cubic V3Sn(3 1 0) [Pm-3n] by r2SCAN meta-GGA → surface energy σ 2.01 J/m2
orthorhombic CoCrO4(1 1 0) [Cmcm], film thickness 4.5 Å by r2SCAN+rVV10 (remark: doubtful: it includes the strain energy of another functional's geometry) → surface energy σ 0.67 J/m2